First-principles data

At the r2SCAN level, silver copper sulfide in Cmcm, #63 shows a unit cell volume (12 atoms) of 220.0 Å³.
At the r2SCAN0 level, LaB6 in Pm-3m shows a unit-cell volume (Z = 1) of 70.98 Å³.
At the vdW-DF-cx level, SrAu$_2$SnS$_4$ in I222, #23 shows a unit cell volume (16 atoms) of 392.0 Å³.
At the PBE level, Hf$_3$TiO$_8$ in C222, #21 shows a volume of the unit cell (24 atoms) of 324.9 Å³.
According to r2SCAN, SrNb2O6 in P-31m has a cell volume (9 atoms) of 129.8 Å³ and a volume per atom of 14.42 Å³.
According to PBE, Fe3Ni3AsP2 in Pm has a volume of the conventional unit cell of 103.6 Å³ and a number of formula units Z of 1.
According to HSE06, chromium gallium carbide in C2/m, #12 (remark: doubtful) has a unit-cell volume of 100.6 Å³, a number of atoms in the cell of 8 and a volume per atom of 12.57 Å³.
At the r2SCAN level, BaGeN$_2$ in Cmce, #64 shows a cell volume V of 530.6 Å³, a number of atoms in the cell of 32 and a volume per atom of 16.58 Å³.